Simulation summary

| formula | symmetry | case | theory | remark | activation barrier E_a for dissociative adsorption of H2O(g) calculated with the r2SCAN functional [eV] |
|---|---|---|---|---|---|
| monoclinic HfNi3Si2 | C2/m, no. 12 | (100) slab | r2SCAN | on the second side of (100), with the saddle 0.90 eV below the gas | 0.00 |
| orthorhombic MgIr3Ge2 | Pnma, no. 62 | (001) slab | r2SCAN | on (001), with the saddle 0.49 eV below the gas | 0.00 |